r2SCAN run on Sc10TaNb9O40 (P2) finished: net moment = 0.00 μB/formula unit
r2SCAN run on tetragonal LiGaGeO₄ (No. 82) finished: net moment = 0.00 μB/formula unit
r2SCAN+U run on triclinic Co₅O₄(AsO₄)₂ (No. 2) finished: net moment = 0.00 μB/formula unit
r2SCAN run on monoclinic Cu₂MgGeO₄ (No. 12) finished: net moment = 0.00 μB/formula unit
HSE06 run on orthorhombic BaNi₃O₄ (No. 65) (remark: not the ground state) finished: net moment = 2.0 μB/formula unit
r2SCAN+rVV10 run on monoclinic KWO₂N (No. 15) finished: net moment = 0.00 μB/formula unit
r2SCAN run on trigonal Ga₄B₃₉N₃₂ (No. 164) finished: net moment = 0.00 μB/formula unit
r2SCAN run on tetragonal V₅Cu₄Si₄ (No. 87) finished: net moment = 0.00 μB/formula unit
r2SCAN run on tetragonal NaGdOSe (No. 119) finished: net moment = 0.00 μB/formula unit
OFR2 run on tetragonal ScTiFe₂ (No. 123) finished: net moment = 0.25 μB/formula unit
r2SCAN+rVV10 run on KCuTe2 (P4/mbm) finished: net moment = 0.00 μB/formula unit
r2SCAN run on monoclinic Sr₃O₂(O₂) (No. 12) finished: net moment = 0.00 μB/formula unit
r2SCAN run on ZnPo (F-43m) finished: net moment = 0.00 μB/formula unit
r2SCAN run on orthorhombic Cu₆GaAl (No. 25) finished: net moment = 0.00 μB/formula unit
r2SCAN run on cubic As₂Te₃ (No. 199) finished: net moment = 0.00 μB/formula unit
SCAN run on trigonal FeCoNi (No. 156) (remark: another spin order may be lower) finished: net moment = 5.27 μB/formula unit
r2SCAN run on orthorhombic Pd₆SiB (No. 26) finished: net moment = 0.00 μB/formula unit
r2SCAN run on trigonal Zr₃Ni₅Pd₄ (No. 164) finished: net moment = 0.00 μB/formula unit
vdW-DF-cx run on 3R-NbSe₂ finished: net moment = 0.00 μB/formula unit
r2SCAN run on tetragonal MoWFe₂Ga₄Ge₄ (No. 121) (remark: another spin order may be lower) finished: net moment = 5.54 μB/formula unit
MS-PBEl run on tetragonal BaSrMnO₄ (No. 107) finished: net moment = 0.00 μB/formula unit
HSE06+D3 run on BiScO4 (P2/c) finished: net moment = 0.00 μB/formula unit
HSE12s run on tetragonal MnPt₇Si₂ (No. 139) (remark: not the ground state) finished: net moment = 4.77 μB/formula unit
PBEsol run on cubic Co₃IrN (No. 221) (remark: doubtful) finished: net moment = 4.65 μB/formula unit